Simulation summary

Compound & Theory & Lu spin moment [Bohr magnetons] \\
\hline
hcp Lu & MS2 & 0.00 \\